Computed values

r²SCAN gives HfZr<sub>2</sub>Co<sub>3</sub>Ni<sub>3</sub>Ga<sub>3</sub> (Imm2) (remark: doubtful: the cells may be in different spin or electronic states, so their differences needn't come from the stated change) a formation energy referenced to the F-43m phases of HfCoNiGa and ZrCoNiGa of -28.89 meV atom⁻¹.